Al$_{18}$In$_{17}$SiP$_{36}$ (Pm, monoclinic) | r2SCANh | formation energy -0.55 eV/atom
Pd$_4$La$_3$ (Cmcm, orthorhombic) | r2SCAN meta-GGA | formation energy -0.84 eV/atom
OsTb$_3$O$_7$ (Cmcm, orthorhombic) | r2SCAN meta-GGA | formation energy -3.07 eV/atom
AlSnO$_5$B (Cmc2$_1$, orthorhombic) | r2SCAN meta-GGA | formation energy -2.35 eV/atom
MoCu$_2$CsBr$_8$ (C2/m, monoclinic) | r2SCAN+U+rVV10 | formation energy -0.78 eV/atom
In$_4$NAs$_2$Sb (I$\bar{4}$, tetragonal) | SevenNet-l3i5+D3(BJ) (machine-learned potential) | formation energy 0.01 eV/atom
Ga2Al2GeO8 (C2/m) | r2SCAN meta-GGA | formation energy -2.48 eV/atom
V2Zr2Se7Te (Pm) | vdW-DF2 (remark: doubtful: it includes the strain energy of another functional's geometry) | formation energy -0.86 eV/atom
Bi$_3$O$_4$Cl (C2/c, monoclinic) | DFT (PBE) | formation energy -1.23 eV/atom
V6NiP (P3) | PET-OMat-S (machine-learned potential) | formation energy -0.39 eV/atom
Pb$_2$Li$_2$O$_3$ (P2$_1$/c, monoclinic) | r2SCAN+rVV10 | formation energy -1.50 eV/atom
barite-type PbSO$_4$ | vdW-DF-cx | formation energy -1.51 eV/atom [measured: formation enthalpy = -219.9 kcal/mol (BaSO4 type, 298 K)]
In$_2$Ag$_2$SSe$_3$ (C2, monoclinic) | DFT-LDA (remark: doubtful: it includes the strain energy of another functional's geometry) | formation energy -0.36 eV/atom
ZnHg4S2Te3 (R3m) | DFT (PBEsol) | formation energy -0.19 eV/atom
Hf2IrPdSi2 (P21/c) | optPBE-vdW (remark: doubtful: it includes the strain energy of another functional's geometry) | formation energy -0.94 eV/atom
Pd$_3$NiAg$_3$O$_8$ (C2/m, monoclinic) | r2SCAN+U | formation energy -0.52 eV/atom
La$_4$GePTe$_2$ (Imma, orthorhombic), Imma ordered phase, 46% dissimilar pairs | HSE06 hybrid DFT (remark: doubtful: it includes the strain energy of another functional's geometry) | formation energy -1.70 eV/atom
VNbTa$_2$C$_3$ (Cm, monoclinic) | PET-OMat-S (machine-learned potential) | formation energy -0.61 eV/atom
SnCuKCl$_6$ (P$\bar{3}$1c, trigonal) | r2SCAN+rVV10 | formation energy -1.33 eV/atom
Zn$_2$Ge$_2$Sb$_3$P (C2, monoclinic) | DFT (PBEsol) | formation energy -0.01 eV/atom
InMgBr$_2$Cl (P4/mmm, tetragonal) | HSE06 hybrid DFT | formation energy -1.35 eV/atom
ZrPdCuIn (F-43m) | r2SCAN meta-GGA | formation energy -0.53 eV/atom
Ta$_3$Sc$_2$C$_4$ (C2/m, monoclinic) | r2SCAN meta-GGA | formation energy -0.80 eV/atom
AlGaInTe$_3$ (Cm, monoclinic) | optB88-vdW (remark: doubtful: it includes the strain energy of another functional's geometry) | formation energy -0.38 eV/atom
NaBa4Sb3O12 (Im-3m) | DFT-LDA | formation energy -2.47 eV/atom
Au$_2$RuLa$_6$O (P2$_1$/c, monoclinic) | r2SCAN meta-GGA | formation energy -1.03 eV/atom
Pt$_2$La$_2$Si$_3$Ge (Amm2, orthorhombic) | BEEF-vdW (remark: doubtful: it includes the strain energy of another functional's geometry) | formation energy -0.97 eV/atom
AlGaCo (Pnma, orthorhombic) | r2SCAN meta-GGA | formation energy -0.26 eV/atom
Sc$_2$O$_3$ (Pbca, orthorhombic) | DFT (PBEsol) | formation energy -3.59 eV/atom [measured: Sc2O3 (C-type (bcc), Ia-3): formation enthalpy = -1909 kJ/mol (298.15 K)]
IrIn$_2$O$_5$ (P$\bar{1}$, triclinic) | r2SCAN meta-GGA | formation energy -1.34 eV/atom
Co2Ni3Pt5Cu6 (P1), P1 order with 59% unlike pairs | SevenNet-0 (machine-learned potential) | formation energy -0.04 eV/atom
Mn$_3$Sr$_2$O$_8$ (C2/m, monoclinic) | r2SCAN+U | formation energy -2.38 eV/atom